DFT results

We ran DFT-PBEsol on tetragonal CaGa₃Al (space group I4mm, No. 107) and found that its average DOS within approximately ±0.4 eV of the Fermi level is 0.241 states/eV per atom.